Calculated properties

* TiTaVIr (space group Pmmm): r2SCAN energy above hull (E_hull) 81 meV/atom, cohesive energy 6.64 eV/atom, D(EF) 0.55 per eV per atom, band value of the electronic specific heat coefficient 5.16 mJ/(mol K²), crystallographic density Dx 12.84 g/cm3, E_form (SOC) -0.541 eV/atom
* K2PdC2 (space group P-3m1): r2SCAN CV at 50 K 40.5 J/(mol K), CV at 100 K 69.5 J/(mol K), CV at 200 K 94.5 J/(mol K), CV at 298 K 104.5 J/(mol K), CV at 600 K 115.0 J/(mol K), CV at 1000 K 120.0 J/(mol K)
* CoAsTe (space group Pmn2_1): PBEsol+DMFT γ 1.863 mJ/(mol K²)
* Cr3C2 (space group Pnma): r2SCAN phonon entropy Sph(50 K) 1.5 J/(mol K), phonon entropy Sph(100 K) 12.0 J/(mol K), phonon entropy Sph(200 K) 46.5 J/(mol K), phonon entropy Sph(298 K) 79.5 J/(mol K), phonon entropy Sph(600 K) 154.0 J/(mol K), phonon entropy Sph(1000 K) 214.5 J/(mol K); vs observed: standard entropy 85.272 J/(mol K) (298 K)